Calculated properties

Task: estimate the DFT (r2SCAN) result for Mn2FePt5 (Cmmm).
Answer: ΔE$_{hull}$ 12 meV per atom, cohesive energy E$_c$ 5.46 eV atom⁻¹, N(E$_F$) 0.42 per eV per atom, Sommerfeld parameter γ from the bare DOS at E$_F$ 7.92 mJ/(mol K²), density 16.12 g/cc and SOC-corrected formation energy -0.501 eV atom⁻¹